DFT results

Compound	Space group	Functional	Linear birefringence	Refraction index
WAs14O24	P1, #1	r²SCANh, of the electrons alone, at long wavelengths	0.052	1.760